Calculated properties

r2SCAN predicts that beryllium polyphosphate (space group P2_1/c) has a rms displacement at 298 K (O, a) of 0.106 Å, a rms displacement at 298 K (O, b) of 0.103 Å and a rms displacement at 298 K (O, c) of 0.106 Å.
r2SCAN gives strontium zinc oxysulfide (space group Cmc2_1) a rms displacement at 298 K (O, a) of 0.098 Å, a rms displacement at 298 K (O, b) of 0.094 Å, a rms displacement at 298 K (O, c) of 0.092 Å, a rms displacement at 298 K (S, a) of 0.087 Å, a rms displacement at 298 K (S, b) of 0.098 Å and a rms displacement at 298 K (S, c) of 0.090 Å.
r2SCAN+U predicts that Nb2MnMg2O8 (space group C2/c) has a rms displacement at 298 K (Nb, a) of 0.065 Å, a rms displacement at 298 K (Nb, b) of 0.066 Å, a rms displacement at 298 K (Nb, c) of 0.062 Å, a rms displacement at 298 K (O, a) of 0.083 Å, a rms displacement at 298 K (O, b) of 0.080 Å and a rms displacement at 298 K (O, c) of 0.078 Å.
r2SCAN predicts that Nd2CuS2O14Te2 (space group P-1) has a rms displacement at 298 K (O, a) of 0.112 Å, a rms displacement at 298 K (O, b) of 0.111 Å and a rms displacement at 298 K (O, c) of 0.110 Å.
r2SCAN+U gives rhombohedral La2NiMnO6 (space group R-3) a rms displacement at 298 K (La, c) of 0.073 Å, a rms displacement at 298 K (La, perpendicular to c) of 0.072 Å, a rms displacement at 298 K (Ni, c) of 0.059 Å, a rms displacement at 298 K (Ni, perpendicular to c) of 0.060 Å, a rms displacement at 298 K (Mn, c) of 0.054 Å and a rms displacement at 298 K (Mn, perpendicular to c) of 0.054 Å.
r2SCAN+rVV10 predicts that In2Se3 (space group Imm2) has a rms displacement at 298 K (In, a) of 0.125 Å, a rms displacement at 298 K (In, b) of 0.127 Å, a rms displacement at 298 K (In, c) of 0.132 Å, a rms displacement at 298 K (Se, a) of 0.153 Å, a rms displacement at 298 K (Se, b) of 0.126 Å and a rms displacement at 298 K (Se, c) of 0.122 Å.
r2SCAN predicts that lithium boronitride (space group P2_1/c) has a rms displacement at 298 K (N, a) of 0.092 Å, a rms displacement at 298 K (N, b) of 0.103 Å and a rms displacement at 298 K (N, c) of 0.107 Å.
r2SCAN+rVV10 gives cadmium diarsenide (space group Pna2_1) a rms displacement at 298 K (Cd, a) of 0.125 Å, a rms displacement at 298 K (Cd, b) of 0.129 Å, a rms displacement at 298 K (Cd, c) of 0.131 Å, a rms displacement at 298 K (As, a) of 0.112 Å, a rms displacement at 298 K (As, b) of 0.107 Å and a rms displacement at 298 K (As, c) of 0.108 Å.
r2SCAN+rVV10 gives CuGeS3 (space group P2_1/m) a rms displacement at 298 K (S, a) of 0.116 Å, a rms displacement at 298 K (S, b) of 0.103 Å and a rms displacement at 298 K (S, c) of 0.144 Å.
r2SCAN gives Cd2PdSr (space group Cmcm) a rms displacement at 298 K (Cd, a) of 0.114 Å, a rms displacement at 298 K (Cd, b) of 0.129 Å and a rms displacement at 298 K (Cd, c) of 0.111 Å.
r2SCAN predicts that Ga5AgSe8 (space group C2) has a rms displacement at 298 K (Se, a) of 0.110 Å, a rms displacement at 298 K (Se, b) of 0.109 Å and a rms displacement at 298 K (Se, c) of 0.109 Å.
r2SCAN predicts that Be2GeSiAs4 (space group I-4) has a rms displacement at 298 K (As, c) of 0.078 Å and a rms displacement at 298 K (As, perpendicular to c) of 0.077 Å.